r²SCAN gives the Tb₂CuGe₄O₁₂ (110) surface (space group P1̄) (top layer O, then GeO, O and O) an outer atoms move out from slab middle (O) of -0.23 Å.
r2SCAN+U gives the (01-15) surface of SrNi2(AsO4)2 (space group R-3) (ending in O over 2 O) an outer atoms move out from slab middle (O) of 0.07 Å.
r²SCAN gives the PdSn₂ (116) surface (space group I4₁/acd) (top layer Sn, then 2 Sn) an outer atoms move out from slab middle (Sn) of 0.06 Å.
r²SCAN predicts that the MgCN₂ (011̄2) surface (space group R3̄m) (top layer N, then MgC) has an outer atoms move out from slab middle (N) of -0.12 Å.
r²SCAN predicts that the Ce₃AlTiS₇ (101̄0) surface (space group P6₃) (top layer S, then S and Ce) has an outer atoms move out from slab middle (S) of -0.30 Å.
r2SCAN+rVV10 gives the (100) surface of NH4AgMoS4 (space group I-4) (ending in S over S and H) an outer atoms move out from slab middle (S) of 0.01 Å.
r2SCAN+rVV10 predicts that the RbCeSe₂ (101̄1) surface (space group R3̄m) (top layer half a layer of Rb, then Se) has an outer atoms move out from slab middle (Rb) of 0.06 Å.
r²SCAN gives the (10-11) surface of RhTe (space group P63/mmc) (ending in half a plane of Rh over Te) an outer atoms move out from slab middle (Rh) of -2.23 Å.
r2SCAN+rVV10 predicts that the As₄Se₂S₃ (111̄) surface (space group C2/c) (top layer Se, then As) has an outer atoms move out from slab middle (Se) of -0.47 Å.
r²SCAN gives the Mg₃BN₃ (110) surface (space group P4/mmm) (top layer Mg₃BN₃, then Mg₃BN₃) an outer atoms move out from slab middle (Mg) of -0.03 Å, an outer atoms move out from slab middle (N) of 0.01 Å and an outer atoms move out from slab middle (B) of 0.06 Å.
r²SCAN predicts that the Cr₃N₂ (101̄0) surface (space group R3̄c) (top layer Cr₃N₂, then Cr₃N₂) has an outer atoms move out from slab middle (N) of -0.03 Å.
r²SCAN gives the TbRhO₃ (010) surface (space group Pnma) (top layer half a layer of Rh, then O) an outer atoms move out from slab middle (Rh) of -0.24 Å.